First-principles data

formula, space group, functional, remark, result
Fe3Se4S2, "Pm, #6", r²SCAN shifted to the HSE06 gap, -, computed optical absorption onset relative to Eg 0.30 eV; threshold energy for direct absorption of 10 per micrometer 2.01 eV; coefficient of direct absorption for 589 nm light 14 per μm; ideal solar cell efficiency for a 0.5 μm thick absorber with direct absorption only 21.3 %
HoPS, "Pnma, #62", r²SCAN shifted to the HSE06 gap, 4f levels left out, computed optical absorption onset relative to Eg 0.03 eV; threshold energy for direct absorption of 10 per micrometer 2.39 eV; coefficient of direct absorption for 589 nm light 6.4 per μm; ideal solar cell efficiency for a 0.5 μm thick absorber with direct absorption only 19.6 %
CuAsSe2, "Pna2_1, #33", r²SCAN shifted to the HSE06 gap, -, computed optical absorption onset relative to Eg 0.14 eV; threshold energy for direct absorption of 10 per micrometer 1.22 eV; coefficient of direct absorption for 589 nm light 46 per μm; ideal solar cell efficiency for a 0.5 μm thick absorber with direct absorption only 18.0 %
C24H20Br2O6, "P-1, #2", r²SCAN+rVV10 shifted to the HSE06 gap, -, computed optical absorption onset relative to Eg 0.16 eV; threshold energy for direct absorption of 10 per micrometer 2.80 eV; coefficient of direct absorption for 589 nm light 0.00 per μm; ideal solar cell efficiency for a 0.5 μm thick absorber with direct absorption only 7.8 %
Ra2GdMoO6, "I4/mmm, #139", r²SCAN+U shifted to the HSE06 gap, -, computed optical absorption onset relative to Eg 1.82 eV; threshold energy for direct absorption of 10 per micrometer 3.08 eV; coefficient of direct absorption for 589 nm light 0.12 per μm; ideal solar cell efficiency for a 0.5 μm thick absorber with direct absorption only 4.3 %
Sr2CrMoO6, "P2_1/c, #14", r²SCAN+U shifted to the HSE06 gap, -, computed optical absorption onset relative to Eg 0.69 eV; threshold energy for direct absorption of 10 per micrometer 1.63 eV; coefficient of direct absorption for 589 nm light 3.3 per μm; ideal solar cell efficiency for a 0.5 μm thick absorber with direct absorption only 14.2 %
Na3FeSiO4(BO3), P21/m, r²SCAN+U shifted to the HSE06 gap, -, computed optical absorption onset relative to Eg 0.06 eV; threshold energy for direct absorption of 10 per micrometer 2.18 eV; ideal solar cell efficiency for a 0.5 μm thick absorber with direct absorption only 29.5 %
TiAtCl2, Amm2, r²SCAN+U+rVV10 shifted to the HSE06 gap, -, computed optical absorption onset relative to Eg 0.06 eV; threshold energy for direct absorption of 10 per micrometer 2.57 eV; coefficient of direct absorption for 589 nm light 0.00 per μm; ideal solar cell efficiency for a 0.5 μm thick absorber with direct absorption only 15.1 %
Hg5I2, "C2/m, #12", r²SCAN+rVV10 shifted to the HSE06 gap, -, computed optical absorption onset relative to Eg 0.58 eV; threshold energy for direct absorption of 10 per micrometer 1.63 eV; coefficient of direct absorption for 589 nm light 32 per μm; ideal solar cell efficiency for a 0.5 μm thick absorber with direct absorption only 12.9 %
Na2LaBiTe4, "P2/m, #10", r²SCAN shifted to the HSE06 gap+SOC, -, computed optical absorption onset relative to Eg 0.24 eV; threshold energy for direct absorption of 10 per micrometer 1.90 eV; coefficient of direct absorption for 589 nm light 27 per μm; ideal solar cell efficiency for a 0.5 μm thick absorber with direct absorption only 25.6 %
Cs3TlO2, "Pmmn, #59", r²SCAN+rVV10 shifted to the HSE06 gap, -, computed optical absorption onset relative to Eg 0.00 eV; threshold energy for direct absorption of 10 per micrometer 3.47 eV; ideal solar cell efficiency for a 0.5 μm thick absorber with direct absorption only 30.1 %
RbSnSeS2, "P-1, #2", r²SCAN+rVV10 shifted to the HSE06 gap, -, computed optical absorption onset relative to Eg 0.48 eV; threshold energy for direct absorption of 10 per micrometer 3.17 eV; coefficient of direct absorption for 589 nm light 0.00 per μm; ideal solar cell efficiency for a 0.5 μm thick absorber with direct absorption only 9.4 %
CuScSnSe3, P21/m, r²SCAN shifted to the HSE06 gap, -, computed optical absorption onset relative to Eg 0.53 eV; threshold energy for direct absorption of 10 per micrometer 2.42 eV; coefficient of direct absorption for 589 nm light 1.2 per μm; ideal solar cell efficiency for a 0.5 μm thick absorber with direct absorption only 18.3 %
Ca2AgWO6, "P1, #1", r²SCAN shifted to the HSE06 gap, -, computed optical absorption onset relative to Eg 0.07 eV; threshold energy for direct absorption of 10 per micrometer 1.92 eV
Cd4ZnO5, I4, r²SCAN shifted to the HSE06 gap, -, computed optical absorption onset relative to Eg 1.42 eV; threshold energy for direct absorption of 10 per micrometer 2.99 eV; coefficient of direct absorption for 589 nm light 0.00 per μm; ideal solar cell efficiency for a 0.5 μm thick absorber with direct absorption only 5.2 %
K2BaNpS4, "P2/m, #10", r²SCAN+rVV10 shifted to the HSE06 gap, -, computed optical absorption onset relative to Eg 0.36 eV; threshold energy for direct absorption of 10 per micrometer 3.20 eV; coefficient of direct absorption for 589 nm light 0.00 per μm; ideal solar cell efficiency for a 0.5 μm thick absorber with direct absorption only 8.2 %
trigonal Te, -, r²SCAN+rVV10 shifted to the HSE06 gap, -, computed optical absorption onset relative to Eg 0.08 eV; threshold energy for direct absorption of 10 per micrometer 1.17 eV; coefficient of direct absorption for 589 nm light 96 per μm; ideal solar cell efficiency for a 0.5 μm thick absorber with direct absorption only 18.2 %
PaGeSe3, "Pmc2_1, #26", r²SCAN+rVV10 shifted to the HSE06 gap, -, computed optical absorption onset relative to Eg 0.03 eV; threshold energy for direct absorption of 10 per micrometer 1.09 eV; coefficient of direct absorption for 589 nm light 14 per μm; ideal solar cell efficiency for a 0.5 μm thick absorber with direct absorption only 16.7 %
La2CuGaSe5, "Cmc2_1, #36", r²SCAN+rVV10 shifted to the HSE06 gap, -, computed optical absorption onset relative to Eg 0.30 eV; threshold energy for direct absorption of 10 per micrometer 2.59 eV; coefficient of direct absorption for 589 nm light 4.1 per μm; ideal solar cell efficiency for a 0.5 μm thick absorber with direct absorption only 26.4 %
La4Te3S4, C2/m, r²SCAN+rVV10 shifted to the HSE06 gap, -, computed optical absorption onset relative to Eg 0.06 eV; threshold energy for direct absorption of 10 per micrometer 2.54 eV; coefficient of direct absorption for 589 nm light 0.00 per μm; ideal solar cell efficiency for a 0.5 μm thick absorber with direct absorption only 12.5 %
Ca2FeTeO6, "P-1, #2", r²SCAN+U shifted to the HSE06 gap, -, computed optical absorption onset relative to Eg 0.99 eV; threshold energy for direct absorption of 10 per micrometer 4.59 eV; coefficient of direct absorption for 589 nm light 0.00 per μm; ideal solar cell efficiency for a 0.5 μm thick absorber with direct absorption only 4.2 %
CsNaRhCl6, P312, r²SCAN+rVV10 shifted to the HSE06 gap, -, computed optical absorption onset relative to Eg 0.17 eV; threshold energy for direct absorption of 10 per micrometer 1.56 eV; coefficient of direct absorption for 589 nm light 3.3 per μm; ideal solar cell efficiency for a 0.5 μm thick absorber with direct absorption only 24.2 %
C6H12MnN8O2, "C2/c, #15", r²SCAN+rVV10 shifted to the HSE06 gap, -, computed optical absorption onset relative to Eg 0.42 eV; threshold energy for direct absorption of 10 per micrometer 4.57 eV; coefficient of direct absorption for 589 nm light 0.00 per μm; ideal solar cell efficiency for a 0.5 μm thick absorber with direct absorption only 2.8 %
SrNiTi(PO4)3, R3, r²SCAN+U shifted to the HSE06 gap, -, computed optical absorption onset relative to Eg 0.00 eV; threshold energy for direct absorption of 10 per micrometer 1.10 eV; coefficient of direct absorption for 589 nm light 6.4 per μm; ideal solar cell efficiency for a 0.5 μm thick absorber with direct absorption only 32.3 %
BiCuS3, "Pnma, #62", r²SCAN shifted to the HSE06 gap, -, computed optical absorption onset relative to Eg 0.33 eV; threshold energy for direct absorption of 10 per micrometer 1.52 eV; coefficient of direct absorption for 589 nm light 44 per μm; ideal solar cell efficiency for a 0.5 μm thick absorber with direct absorption only 20.3 %
Cu3Mg2SbO6, "R-3c, #167", r²SCAN shifted to the HSE06 gap, -, computed optical absorption onset relative to Eg 1.00 eV; threshold energy for direct absorption of 10 per micrometer 3.89 eV; coefficient of direct absorption for 589 nm light 0.00 per μm; ideal solar cell efficiency for a 0.5 μm thick absorber with direct absorption only 2.0 %
C10H9I3N2, "P-1, #2", r²SCAN+rVV10 shifted to the HSE06 gap, -, computed optical absorption onset relative to Eg 0.16 eV; threshold energy for direct absorption of 10 per micrometer 2.39 eV; coefficient of direct absorption for 589 nm light 0.00 per μm; ideal solar cell efficiency for a 0.5 μm thick absorber with direct absorption only 16.1 %
Bi2GeS4, "R-3m, #166", r²SCAN+rVV10 shifted to the HSE06 gap, -, computed optical absorption onset relative to Eg 0.44 eV; threshold energy for direct absorption of 10 per micrometer 2.04 eV; coefficient of direct absorption for 589 nm light 18 per μm; ideal solar cell efficiency for a 0.5 μm thick absorber with direct absorption only 23.4 %
Rb2Sb4S7, "P2_1/c, #14", r²SCAN+rVV10 shifted to the HSE06 gap, -, computed optical absorption onset relative to Eg 0.30 eV; threshold energy for direct absorption of 10 per micrometer 2.46 eV; coefficient of direct absorption for 589 nm light 0.11 per μm; ideal solar cell efficiency for a 0.5 μm thick absorber with direct absorption only 16.4 %
Rb3Li3As2, R-3m, r²SCAN+rVV10 shifted to the HSE06 gap, -, computed optical absorption onset relative to Eg 0.33 eV; threshold energy for direct absorption of 10 per micrometer 2.52 eV; coefficient of direct absorption for 589 nm light 4.3 per μm; ideal solar cell efficiency for a 0.5 μm thick absorber with direct absorption only 20.1 %
Na4OsN3, Cc, r²SCAN shifted to the HSE06 gap, -, computed optical absorption onset relative to Eg 0.05 eV; threshold energy for direct absorption of 10 per micrometer 1.81 eV; coefficient of direct absorption for 589 nm light 2.1 per μm; ideal solar cell efficiency for a 0.5 μm thick absorber with direct absorption only 20.0 %
CuCoAlO4, P4122, r²SCAN+U shifted to the HSE06 gap, -, computed optical absorption onset relative to Eg 0.14 eV; threshold energy for direct absorption of 10 per micrometer 2.21 eV; coefficient of direct absorption for 589 nm light 6.9 per μm; ideal solar cell efficiency for a 0.5 μm thick absorber with direct absorption only 23.3 %